DFT results

[r2SCAN+rVV10] Na3PrAc2Te6 (#12): electron m* (∥ b) = 0.40 m0, electron effective mass m_e* at 17° from the (001) normal = 0.46 m0, electron effective mass m_e* at 17° from a = 0.57 m0